Calculated properties

Crystal	Space group	Case	Method	Lattice thermal conductivity along c at 300 K by the Boltzmann equation in r2SCAN [W/(m K)]
MgBeSi2As4	I-42m	temperature: 300	r²SCAN	31.74
RbBeP	P63/mmc	temperature: 300	r2SCAN+rVV10	5.19
Zn2Sb3As	P21/c	temperature: 300	r²SCAN	7.39